compound; space group; functional; fall of the electrons' velocity between the field of its maximum and twice that field [%]; maximum drift velocity of electrons [10⁷ cm/s]; field at which electrons reach 90% of their maximum velocity [kV/cm]; electron mobility along the field by Monte Carlo [cm²/(V s)]; field at the electrons' peak velocity [kV/cm]; mean energy of electrons at 20 kV/cm [eV]
AgZn2GaS4; I-42m; ensemble Monte Carlo (on r2SCAN's valleys corrected by HSE06); 35; 1.90; 47; 570; 62; 0.052